## SrPb4Bi5Cu5O10Se5 (P4/n, no. 85)
r2SCAN+rVV10 results
density: 8.72 g/cm³
atomization energy per atom: 4.02 eV per atom

## Na2Li2B2O5 (Cmcm, no. 63)
DFT (r2SCAN) results
vibrational Helmholtz free energy at 50 K: 93 meV per atom
vibrational Helmholtz free energy at 100 K: 92 meV per atom
vibrational Helmholtz free energy at 200 K: 85 meV per atom
vibrational Helmholtz free energy at 298 K: 71 meV per atom
vibrational Helmholtz free energy at 600 K: -1 meV per atom
vibrational Helmholtz free energy at 1000 K: -149 meV per atom

## barium cadmium arsenide (Ba2CdAs2) (Cmc21, no. 36)
DFT (r2SCAN) results
remark: signs depend on the cell's orientation
d33 coefficient for second-harmonic generation: -18.3 pm/V
d31 coefficient for second-harmonic generation: -10.9 pm/V
d32 coefficient for second-harmonic generation: 4.44 pm/V

## Sr2Ca(AsO4)2 (R-3m, no. 166), p-type carriers
HSE06 + SOC results
thermoelectric power at 300 K and a carrier density of 1e+18 cm⁻³: 716 μV/K
thermoelectric power at 300 K and a carrier density of 1e+19 cm⁻³: 518 μV/K
thermoelectric power at 300 K and a carrier density of 1e+20 cm⁻³: 323 μV/K
thermoelectric power at 300 K and a carrier density of 1e+21 cm⁻³: 147 μV/K

## Be2SiO4 (R-3), holes
HSE06 + SOC results
largest ratio of power factor to scattering time at 300 K: 15 ×10¹⁰ W/(m K² s)
largest ratio of power factor to scattering time at 600 K: 27 ×10¹⁰ W/(m K² s)
largest ratio of power factor to scattering time at 900 K: 33 ×10¹⁰ W/(m K² s)

## cubic Rb2KInF6
DFT (r2SCAN) results
formation energy from the elements: -2.98 eV per atom

## C22H36F8I2N2O2 (P-1)
r2SCAN+rVV10 results
electric field gradient (EFG) Vzz at oxygen nuclei: -20.8 ×10²¹ V/m²
EFG asymmetry parameter η at the O site: 0.90
abs(CQ) for O: 12.9 MHz
frequency of the uppermost O NQR line: 3.46 MHz
electric field gradient (EFG) Vzz at nitrogen nuclei: -6.80 ×10²¹ V/m²
EFG asymmetry parameter η at the N site: 0.75

## ScAgGa2 (Cmcm)
DFT (r2SCAN) results
4p-projected electron count per Ga site in the occupied bands: 2.5
Ga 4p-band center vs. EF (occupied states): -3.35 eV

## iron germanide (Fe3Ge) (I4/mmm, no. 139)
DFT (r2SCAN) results
nearest-neighbour spacing d(Fe–Fe): 2.54 Å
minimum Fe–Ge interatomic distance: 2.54 Å

## Al(100) contact to single-layer α-In2Se3 (octahedral In down)
r2SCAN+rVV10 results
remark: the sheet didn't stay whole
ideal work of separation (unrelaxed): 3.78 J/m²
height of the monolayer above the substrate surface: 1.82 Å
contact work function: 4.35 eV
change in vacuum level upon adsorption of the 2D material: 0.137 eV

## BaHf(BO3)2 (R-3c, no. 167), O_i center
r2SCAN with HSE06 band edges results
remark: further charges may be stable
number of unpaired electrons (q = +1): 1
number of unpaired electrons (q = 0): 0.00
number of unpaired electrons (q = -2): 0.00

## Zr3Rh2PdZn3 intermetallic (P-62m, no. 189)
DFT (r2SCAN) results
minimum Pd–Zn interatomic distance: 2.56 Å
minimum Rh–Zn interatomic distance: 2.66 Å
minimum Zr–Rh interatomic distance: 2.77 Å

## MgLaZnIn intermetallic (F-43m, no. 216)
DFT-PBEsol results
bulk modulus B0: 55 GPa

## SrIn7 intermetallic (Fm-3m, no. 225)
DFT (r2SCAN) results
interband contribution to ε2 at 0.5 eV: 133
interband contribution to ε2 at 0.75 eV: 97
interband contribution to ε2 at 1 eV: 63
interband contribution to ε2 at 1.25 eV: 42
interband contribution to ε2 at 1.5 eV: 31
interband contribution to ε2 at 2 eV: 13

## CsNi(CN)2Br (I4/mmm)
DFT (r2SCAN) results
highest phonon frequency ω_max: 2218 cm-1
mean phonon frequency: 420 cm-1
Debye temperature θD from the average phonon frequency: 805 K
max. phononic bandgap width: 1609 cm-1
zero-point energy (ZPE): 78.1 meV per atom
cV(298 K): 0.424 kJ/(kg K)

## Sc4Co3Ga intermetallic (P4/mmm, no. 123), neutral V_Co center (site 1 of 2), periodic cell with 32 atoms
PBEsol+DMFT results
largest long-lived d-shell local moment in the paramagnetic state: 0.333 Bohr magnetons
max. instantaneous d moment: 1.437 Bohr magnetons